[r2SCAN-L] germanium diselenide (space group P3121, No. 152): mean atomic volume = 27.2 Å³ per atom
[DFT-r2SCAN] SrCuAu4In2 (space group R-3m): worst-axis resistivity scaling figure of merit ρ0 × λ = 36.6 ×10⁻¹⁶ Ω m²
[DFT-r2SCAN] La6In5Ga (space group Cmmm, No. 65): Im ε_inter at ħω = 3 eV = 9.5, Im ε_inter at ħω = 5 eV = 5.5
[DFT-r2SCAN] beta-tungsten disilicide, Cr_W defect, 1/9 substitution: unit-cell edge length a = 4.562 Å, unit-cell edge length c = 6.574 Å, average distance from the dopant site to its 10 nearest neighbors = 2.568 Å, lattice volume change on a per-atom basis = -1.217 %
[r2SCAN+rVV10] TlTbIn2Cl6 (space group R3, No. 146): E_f = -1.70 eV/atom
[DFT-r2SCAN] beryllium carbide (space group Fm-3m, No. 225): cohesive energy E_coh = 5.36 eV/atom; vs experiment: cohesive energy = 5.12 eV per atom (cubic, atomization energy from thermochemical data at 298 K)
[DFT-r2SCAN] Sc2Zn5Sn (space group Cmcm, No. 63): position of the reflectivity dip = 500 nm, dip reflectance = 48 %
[DFT-r2SCAN] AgAl6 (space group P-1, No. 2): L* value = 93, CIE 1976 a* coordinate = -1, CIELAB b* = -2, C* value in CIELAB color space = 2
[r2SCAN+rVV10] C10H14N3NaO5S (space group P-1, No. 2): S-site Vzz = 21.9 ×10²¹ V/m², EFG asymmetry parameter η at the S site = 0.48, absolute value of the nuclear quadrupole coupling constant of sulfur = 36.8 MHz, highest S NQR frequency = 19.1 MHz
[DFT-r2SCAN] Mn4CoZnN2 (space group P-6m2): Mn 3d orbital occupancy per atom = 5.5, barycentre of the filled part of the Mn 3d band referenced to the Fermi energy = -3.12 eV, Co 3d orbital occupancy per atom = 7.8, barycentre of the filled part of the Co 3d band referenced to the Fermi energy = -2.09 eV, Zn 3d orbital occupancy per atom = 10, barycentre of the filled part of the Zn 3d band referenced to the Fermi energy = -7.55 eV
[DFT-r2SCAN] Cu4Au3Zn2 (space group P-1, No. 2): density of states at the Fermi energy including spin-orbit interaction = 0.28 per eV per atom
[DFT-r2SCAN] Sc12Ni6Bi (space group Im-3, No. 204): number of electrons outside the atoms per formula unit = 0.76
[DFT-r2SCAN] MoPt2Au2 (space group P-3m1, No. 164), uniaxial [1-100] strain of +2%: frequency of the lowest Γ-point optical mode (negative values denote imaginary frequencies) = 25.88 cm^-1
[r2SCAN+rVV10] SiC (110) (F-43m) grown on polar orthorhombic ZrO2 (110): work of separation per unit area = 2.59 J m-2, minimum interfacial distance = 1.67 Å, interface dipole = 1.95 eV
[DFT-r2SCAN] CuAl5S8 (space group F-43m), (110) surface, ending in S (out of AlS2) over AlS (out of AlS2) and CuAl3S4: surface formation energy = 0.66 J m-2
[DFT-r2SCAN] Cr2CAs (space group R-3m): net spin moment = 0.00 μB per atom
[DFT-r2SCAN] Rb3Cd2Cl2F5 (space group I4/mmm, No. 139): computed lowest direct bandgap = 4.42 eV
[DFT-HSE06] C13H15AlN2 (space group P-1, No. 2): computed band-gap energy = 2.84 eV
[r2SCAN+rVV10] In2SiS3 (space group P-1): shear elastic modulus = 10.0 GPa, Young's modulus = 25.4 GPa, Poisson's ratio ν = 0.27, D_calc = 3.91 g/cm³, bulk modulus B = 17.8 GPa, AU = 1.2
[PBEsol+DMFT at 600 K with a fixed double counting, paramagnetic] FeCoB (space group Fmmm): gap in the paramagnetic DMFT spectral function = 0.0 eV, DMFT mass enhancement 1/Z = 2.25, Sommerfeld constant per formula unit calculated within DMFT = 39.9 mJ/(mol K²), maximum DMFT instantaneous local moment √⟨m_z²⟩ = 2.04 μB, maximum persistent local moment μ_loc (one Cartesian component, paramagnetic DMFT) = 1.15 μB
[DFT-r2SCAN] CaAuZnSi2 (space group I-4m2): bare conduction-electron plasma energy Ep = 5.06 eV, minimum unscreened ħω_p over polarizations = 4.51 eV, energy of the lowest plasmon mode = 14.89 eV, solar absorptance of an opaque sample = 48 %, visible light transmittance of a 10 nm film = 30 %, hyperbolic window width = 0.00 eV
[PBEsol+DMFT] La6Co2Pt (space group P-31m, No. 162): maximum long-time d-shell magnetic moment in the paramagnetic phase = 0.050 μB, largest instantaneous d-electron local moment = 1.382 μB, quasiparticle mass enhancement 1/Z = 1.027
[DFT-r2SCAN] Ca3Pt2Ge2 (space group Pbcm, No. 57): density of states at the Fermi energy including spin-orbit interaction = 0.35 per eV per atom
[DFT-r2SCAN] Cu4TiSe4 (space group I-42m, No. 121): effective mass of conduction electrons within the a–b plane = 1.5 mₑ, me* along c = 1.1 mₑ
[r2SCAN+U] CuZnNiF6 (space group P42nm, No. 102): E_f = -2.23 eV/atom
[DD-RSH-CAM with spin-orbit coupling] Cd3ZnSe4 (space group P-43m, No. 215): computed band-gap energy = 2.07 eV
[r2SCAN+rVV10] Sc3SI4Br3 (space group P3m1, No. 156): E_f = -1.71 eV/atom
[DFT-r2SCAN] Zr4Zn2C (space group Fd-3m, No. 227): Zr 4d orbital occupancy per atom = 3.2, barycentre of the filled part of the Zr 4d band referenced to the Fermi energy = -1.77 eV, Zn 3d orbital occupancy per atom = 9.9, barycentre of the filled part of the Zn 3d band referenced to the Fermi energy = -7.32 eV, C 2p orbital occupancy per atom = 3.3, barycentre of the filled part of the C 2p band referenced to the Fermi energy = -2.77 eV
[DFT-r2SCAN] NiPd5Te (space group P4/mmm): E_f = -0.13 eV/atom
[r2SCAN+rVV10] Rb2LiSbBr6 (space group Fm-3m), 121Sb Mössbauer spectrum: chemical isomer shift of antimony with respect to InSb = -9.91 mm/s, Sb quadrupole interaction eQV_zz = 0.00 mm/s
[DFT-r2SCAN] La2Pd4Sb3As (space group P-4m2): D_calc = 8.55 g/cm³
[DFT-r2SCAN] SrMg2CrH8 (space group P-3m1): net spin moment = 0.17 μB per atom